DFT results

| Crystal | Symmetry | Theory | Result |
|---|---|---|---|
| RbCu2TaTe4 | Ama2 | r²SCAN+rVV10 | unit-cell volume (32 atoms) 987.5 Å³; volume per atom 30.86 Å³ |
| SnGeS4 | I-4 | r²SCAN+rVV10 | unit-cell volume 303.4 Å³; number of atoms in the cell 12 |